Computed values

| Crystal | Space group | Functional | Result |
|---|---|---|---|
| C11H9Cl2N3O | P-1 | r²SCAN+rVV10 | effective electron mass along a direction 7° from [010] 2.6 mₑ; effective electron mass at 8° to the a direction 17 mₑ |
| C8H18N4O4 | P21/c | r²SCAN+rVV10 | m_e* along b 2.3 mₑ; m_e*[001] 4.8 mₑ |